{"compound": "Cs2MgPo2", "space_group": "Ibam", "method": "r2SCAN shifted to the HSE06 gap + SOC", "computed E_onset − Eg [eV]": 0.10, "photon energy hν at the 10 per micron onset of direct absorption [eV]": 2.89, "589 nm absorption coefficient due to k-conserving transitions [per μm]": 2.6, "photovoltaic efficiency limit of a 0.5 μm film from direct optical transitions [%]": 21.4}
{"compound": "La2PdSe3", "space_group": "Pnma", "method": "r2SCAN+rVV10 shifted to the HSE06 gap", "computed E_onset − Eg [eV]": 0.27, "photon energy hν at the 10 per micron onset of direct absorption [eV]": 2.19, "589 nm absorption coefficient due to k-conserving transitions [per μm]": 9.8, "photovoltaic efficiency limit of a 0.5 μm film from direct optical transitions [%]": 21.6}